DFT-HSE06 predicts that Ga(Ti) in a-O-Sr-Ti (20 at.% Sr and 20 at.% Ti, balance O) (remark: this method missed its lab check; a learned potential made the glass) has a 1σ site-to-site variation in the vertical trap level above EV, charge state change 0 to -1 of 0.22 eV.